r²SCAN run on tetragonal Sr2NiIr3Ga4 intermetallic [P-4m2, no. 115], Mössbauer hyperfine parameters of 193Ir finished: average isomer shift relative to Ir metal = 0.86 mm/s
r²SCAN run on Ta3Ir4Ga [Pmmm], 193Ir Mössbauer spectrum finished: average isomer shift relative to Ir metal = 0.60 mm/s
r²SCAN run on monoclinic hafnium cobalt iridium arsenide Hf2CoIrAs2 [Pm, no. 6], Mössbauer hyperfine parameters of 193Ir finished: average isomer shift relative to Ir metal = 0.46 mm/s
r²SCAN run on orthorhombic NbIr5 intermetallic [Cmmm, no. 65], Mössbauer hyperfine parameters of 193Ir finished: average isomer shift relative to Ir metal = 0.37 mm/s
r²SCAN run on FeCoIr2Be2Si2 [P-4m2], 193Ir Mössbauer spectrum finished: average isomer shift relative to Ir metal = 0.39 mm/s
r²SCAN run on HfIr6Zn5 [Cmmm], 193Ir Mössbauer spectrum finished: average isomer shift relative to Ir metal = -0.79 mm/s
r²SCAN run on orthorhombic La3Ir5Al6 intermetallic [Pmmn, no. 59], Mössbauer hyperfine parameters of 193Ir finished: average isomer shift relative to Ir metal = 1.14 mm/s
r²SCAN run on YSc2Ir3 [P4/mmm], 193Ir Mössbauer spectrum finished: average isomer shift relative to Ir metal = 1.19 mm/s